Task: estimate the DFT-HSE06 result for gamma-LiFeO2 (I41/amd).
Answer: calculated energy gap 3.4 eV

Q: What does DFT-r2SCAN give for a neutral Zr-site vacancy (VZr) in TiZrBa2O6 (#225) (Zr-rich growth conditions)?
A: The E_f (unrelaxed) is 18.04 eV and the change in net magnetic moment is 2 μB.